Ru4Al3B2 (ruthenium aluminum boride) (P4/mmm) | r²SCAN | percent change of axes for 1 percent of volume (a) 0.34 | percent change of axes for 1 percent of volume (c) 0.32
molybdenum diarsenide (P63/mmc) | MACE-MPA-0 (machine-learned potential) (remark: doubtful: it relaxed to a cell whose proportions differ from the given one's by over 8%) | lowest optical phonon at the zone centre (negative if imaginary) 23.99 cm⁻¹
Ag2InAlSe4 (silver indium aluminum selenide) (I-4), n-type conduction | HSE06+SOC | highest power factor over relaxation time (300 K) 1.5 ×10¹⁰ W/(m K² s) | highest power factor over relaxation time (600 K) 4.1 ×10¹⁰ W/(m K² s) | highest power factor over relaxation time (900 K) 7.3 ×10¹⁰ W/(m K² s)
YSc3O6 (yttrium scandium oxide) (Ia-3), temperature: 600 K | r²SCAN | frequency below which heat is carried (50%) 71 cm-1 | frequency below which heat is carried (90%) 157 cm-1
UMnAsN (P4/nmm) | r²SCAN | magnetic moment 0.00 μB per atom
MgAl2Te4 (magnesium aluminum telluride) (I-4) | r2SCAN+rVV10 | rms displacement at 298 K (Mg, c) 0.140 Å | rms displacement at 298 K (Mg, perpendicular to c) 0.128 Å | rms displacement at 298 K (Al, c) 0.112 Å | rms displacement at 298 K (Al, perpendicular to c) 0.119 Å | rms displacement at 298 K (Te, c) 0.117 Å | rms displacement at 298 K (Te, perpendicular to c) 0.117 Å
NbMoCr2C2 (P4mm), (110) surface, 4.3 Å film | PBEsol | work function 4.46 eV
YAlTa2O8 (yttrium aluminum tantalum oxide) (I-4) | HSE06 | density 7.817 g/cm³ | mean distance to the nearest neighbour 1.892 Å | lattice constant a 4.965 Å | lattice constant c 10.44 Å | mean distance from the Al site to its 8 nearest neighbours 2.266 Å
Ni(IO3)2·2H2O (Pbca) | r2SCAN+rVV10 | mean spins with what they induce (Ni) 2 μB
CoSi2(111) on top of Ir(100) | r2SCAN+rVV10 | work of separation 4.87 J/m² | shortest distance across 2.27 Å | contact potential -0.48 eV
Pt3Cd (Pm-3m), -1.6% biaxial strain in the (001) plane | GAM | lowest optical phonon at the zone centre (negative if imaginary) 119.9 cm⁻¹
K3Sr(CO3)(PO4) (P21/m) | r²SCAN | energy above hull 28 meV/atom | cohesive energy 5.13 eV/atom | density 2.86 g/cm³
C14H9Cu2N5S2 (P21) | r2SCAN+rVV10 | electrons per atom (filled shells, H 1s) 0.6 | band centre from the valence band top (filled shells, H 1s) -7.24 eV | electrons per atom (filled shells, S 3p) 4.4 | band centre from the valence band top (filled shells, S 3p) -4.25 eV
CIPSe (P-31c) | r2SCAN and r2SCAN+rVV10 (remark: has imaginary modes) | electronic permittivity 9.05 | refractive index 3.01 | birefringence 0.802 | reflectance below the gap 0.251 | electronic polarisability 40.7 Å³ per formula unit | highest polar longitudinal frequency 440 cm-1
Ba2Al2O5 (C2/m) | PET-OMAD-S (machine-learned potential) | bulk modulus 109 GPa
Cu6FeO8 (copper iron oxide) (Fm-3m) | r2SCAN+U | states at the Fermi level 0.010 per eV per atom